Q: What does r2SCAN+D3(BJ)-ATM give for K₂LiInCl₆ (#164)?
A: The unit-cell volume is 257.2 Å³ and the number of atoms in the cell is 10.